Simulation summary

r2SCAN+rVV10 predicts that (BrF4)(AsF6) in P-1 has a field gradient Vzz (As) of -5.92 ×10²¹ V/m², a field gradient's asymmetry (As) of 0.57, a quadrupole coupling size (As) of 44.5 MHz, a highest NQR line (As) of 23.4 MHz, a field gradient Vzz (Br) of -27.8 ×10²¹ V/m² and a field gradient's asymmetry (Br) of 0.50.
GGA-PBEsol predicts that Cu2CdGeS3Se in Cm has a shear modulus (Hill average) of 28.05 GPa, a Young's modulus (Hill average) of 74.99 GPa, a highest zone-centre vibration of the computed cell of 359.2 cm⁻¹, a Poisson's ratio (Hill average) of 0.337, a longitudinal speed of sound in a polycrystal of 4.758 km/s and a transverse speed of sound in a polycrystal of 2.362 km/s.
r²SCAN gives Ag$_{5}$In$_{3}$ in C2/c, no. 15 a states at the Fermi level per eV per atom of its element (Ag 4d) of 0.049, a states at the Fermi level per eV per atom of its element (In 5s) of 0.11 and a states at the Fermi level per eV per atom of its element (In 5p) of 0.42.
r2SCAN+rVV10 predicts that Y5TeSe4 in C2/m has a formation energy of -1.9 eV per atom.
HSE06 + SOC gives n-type carriers in Sc$_{2}$Zr$_{8}$O$_{19}$ in P$\bar{4}$m2, no. 115 a Seebeck coefficient at 300 K (doping 1e+18 per cm³) of -459 μV/K, a Seebeck coefficient at 300 K (doping 1e+19 per cm³) of -261 μV/K and a Seebeck coefficient at 300 K (doping 1e+20 per cm³) of -76 μV/K.
r²SCAN gives RbPtPb in C2/m, no. 12 an interband ε2 (0.5 eV) of 44, an interband ε2 (0.75 eV) of 27, an interband ε2 (1 eV) of 16, an interband ε2 (1.25 eV) of 11, an interband ε2 (1.5 eV) of 9.6 and an interband ε2 (2 eV) of 6.2.
r2SCAN+rVV10 shifted to the HSE06 gap predicts that PuBr2Cl2 in Cmmm has a computed onset above band gap of 0.31 eV, an onset of direct absorption at 10 per μm of 2.54 eV, a direct absorption at 589 nm of 0.00 per μm and an efficiency of an ideal solar cell 0.5 μm thick by direct absorption of 12.3 %.
r²SCAN predicts that TlCrO$_{4}$Br in C2/m, no. 12 has a hole mass (along b) of 1.1 m_e and a hole mass (at 2° from a) of 13 m_e.
r²SCAN predicts that CaPdAl$_{5}$ in P4/mmm, no. 123 has a plasma frequency of 5.20 eV, a rms Fermi velocity of 8.52 ×10⁵ m/s, a resistivity times mean free path of 16.3 ×10⁻¹⁶ Ω m², a lowest plasma frequency of 3.94 eV, a highest plasma frequency of 5.73 eV and a resistivity times mean free path along best axis of 13.9 ×10⁻¹⁶ Ω m².
Boltzmann equation in r2SCAN, with Bi's mass set to 59 gives BiNiO(AsO4) in P-1 (temperature: 300, mass of: Bi, mass: 59.0) (remark: without scattering by spins) a lattice thermal conductivity along b at 300 K by the Boltzmann equation in r2SCAN, with one element's mass changed of 5.27 W/(m K) and a lattice thermal conductivity along c at 300 K by the Boltzmann equation in r2SCAN, with one element's mass changed of 5.72 W/(m K).
r2SCAN+rVV10 gives Fm-3m Fe3Si(110) on F-43m AlAs(110) a shortest distance across of 2.40 Å and an interface dipole of 0.56 eV.
r²SCAN predicts that CoAl$_{2}$S$_{4}$ in Fd$\bar{3}$m, no. 227 has an energy above hull of 0.0 meV/atom, a cohesive energy of 4.44 eV/atom and a density of 3.23 g/cm³.
r2SCAN+U gives LiTi$_{2}$O$_{4}$ in C2/m, no. 12 an energy above hull of 39 meV/atom and a density of 3.66 g/cm³.
r2SCAN+rVV10 gives Ba$_{4}$MnP$_{4}$ in P4$_{2}$/nmc, no. 137 a magnetisation of 0.13 T and a spin polarisation at Fermi level of 100 %.
r²SCAN gives Mn$_{3}$Rh$_{4}$Zn in Pmmm, no. 47 (remark: metallic, and in good metals electrons carry most of the heat) a bulk over shear modulus of 2.18, a longitudinal sound speed of 5.51 km/s, a transverse sound speed of 2.94 km/s, a mean sound speed of 3.28 km/s, a Debye temperature of 408 K and a minimum lattice thermal conductivity of 1.1 W/(m K).
r²SCAN predicts that Na3Hg2F8 in C2/m has a plasma frequency of 0.97 eV, a rms Fermi velocity of 1.11 ×10⁵ m/s, a resistivity times mean free path of 61.8 ×10⁻¹⁶ Ω m², a lowest plasma frequency of 0.30 eV, a highest plasma frequency of 1.39 eV and a resistivity times mean free path along best axis of 31.5 ×10⁻¹⁶ Ω m².